First-principles data

compound & space group & method & b-axis hole effective mass [m_0] & hole effective mass along the a axis [m_0] & hole effective mass m$_{h}$* normal to the (001) plane [m_0] \\
\hline
K2Sc2SnS6 & C2/m & r²SCAN+rVV10 & 0.64 & 0.95 & 31 \\